Simulation summary

[r2SCAN+rVV10 shifted to the HSE06 gap] C8H8Br2O6 (P21/c, No. 14): refractive index at long wavelengths = 1.80, electronic permittivity = 3.24, refractive index at 589 nm = 1.85, birefringence at long wavelengths = 0.343, birefringence at 589 nm = 0.394, Abbe number = 18
[r2SCAN+rVV10 shifted to the HSE06 gap] Na2CrPa2Se6 (P-1): refractive index at long wavelengths = 2.38, electronic permittivity = 5.64, refractive index at 589 nm = 2.41, birefringence at long wavelengths = 0.311, birefringence at 589 nm = 0.407, onset of direct absorption at 1 per μm = 1.98 eV
[r2SCAN+U shifted to the HSE06 gap] AgFe(CO3)2 (R-3): refractive index at long wavelengths = 1.97, electronic permittivity = 3.88, refractive index at 589 nm = 2.14, birefringence at long wavelengths = 0.217, birefringence at 589 nm = 0.218, onset of direct absorption at 1 per μm = 2.69 eV
[r2SCAN+U+rVV10 shifted to the HSE06 gap] NiZrBr6 (P-31m, No. 162): refractive index at long wavelengths = 2.06, electronic permittivity = 4.25, refractive index at 589 nm = 2.15, birefringence at long wavelengths = 0.127, birefringence at 589 nm = 0.153, Abbe number = 16
[r2SCAN+rVV10 shifted to the HSE06 gap] Na2LiTlBr4 (Cmcm, No. 63): refractive index at long wavelengths = 1.84, electronic permittivity = 3.40, refractive index at 589 nm = 1.89, birefringence at long wavelengths = 0.021, birefringence at 589 nm = 0.022, Abbe number = 25
[r2SCAN shifted to the HSE06 gap] Be3(AsO4)2 (C2/c): refractive index at long wavelengths = 1.68, electronic permittivity = 2.83, refractive index at 589 nm = 1.70, birefringence at long wavelengths = 0.036, birefringence at 589 nm = 0.037, Abbe number = 66
[r2SCAN shifted to the HSE06 gap] Co5GaS8 (F-43m, No. 216): refractive index at long wavelengths = 3.77, electronic permittivity = 14.2, refractive index at 589 nm = 3.91, onset of direct absorption at 1 per μm = 1.11 eV, calculated onset above band gap = 0.37 eV, onset of direct absorption at 10 per μm = 1.52 eV
[r2SCAN shifted to the HSE06 gap] Hf2ON2 (P1, No. 1): refractive index at long wavelengths = 2.48, electronic permittivity = 6.16, refractive index at 589 nm = 2.58, birefringence at long wavelengths = 0.018, birefringence at 589 nm = 0.020, Abbe number = 20
[r2SCAN+rVV10 shifted to the HSE06 gap] C13H14N6O6 (P-1): refractive index at long wavelengths = 1.74, electronic permittivity = 3.03, refractive index at 589 nm = 1.78, birefringence at long wavelengths = 0.417, birefringence at 589 nm = 0.466, Abbe number = 25
[r2SCAN+U+rVV10 shifted to the HSE06 gap] TlMnCl3 (Pnma): refractive index at long wavelengths = 2.00, electronic permittivity = 3.99, refractive index at 589 nm = 2.05, birefringence at long wavelengths = 0.013, birefringence at 589 nm = 0.019, Abbe number = 25 [experimental value: TlMnCl3 (G0, cubic perovskite, Pm-3m): refractive index = 1.9459 (at 577 nm, 337 K)]
[r2SCAN+rVV10 shifted to the HSE06 gap] Ba2YTaS6 (R-3m, No. 166): refractive index at long wavelengths = 2.76, electronic permittivity = 7.61, refractive index at 589 nm = 3.57, birefringence at long wavelengths = 0.010, birefringence at 589 nm = 0.128, onset of direct absorption at 1 per μm = 1.44 eV
[r2SCAN shifted to the HSE06 gap] KAg2BiF8 (P-1, No. 2): refractive index at long wavelengths = 1.74, electronic permittivity = 3.04, refractive index at 589 nm = 1.83, birefringence at long wavelengths = 0.219, birefringence at 589 nm = 0.286, Abbe number = 5.7
[r2SCAN shifted to the HSE06 gap] CsRb3Tl2F6 (C2/m, No. 12): refractive index at long wavelengths = 1.64, electronic permittivity = 2.70, refractive index at 589 nm = 1.67, birefringence at long wavelengths = 0.016, birefringence at 589 nm = 0.020, Abbe number = 34
[r2SCAN+rVV10 shifted to the HSE06 gap] C40H24F4N2O8Rh2 (P-1, No. 2): refractive index at long wavelengths = 1.83, electronic permittivity = 3.36, refractive index at 589 nm = 2.34, birefringence at long wavelengths = 0.333, birefringence at 589 nm = 1.693, onset of direct absorption at 1 per μm = 2.08 eV
[r2SCAN shifted to the HSE06 gap] KNpV2O8 (C2/m, No. 12): refractive index at long wavelengths = 1.89, electronic permittivity = 3.56, refractive index at 589 nm = 1.94, birefringence at long wavelengths = 0.041, birefringence at 589 nm = 0.035, Abbe number = 20
[r2SCAN+rVV10 shifted to the HSE06 gap] Lu2CBr2 (R-3m, No. 166): refractive index at long wavelengths = 2.61, electronic permittivity = 6.83, refractive index at 589 nm = 2.82, birefringence at long wavelengths = 0.283, birefringence at 589 nm = 0.259, onset of direct absorption at 1 per μm = 1.82 eV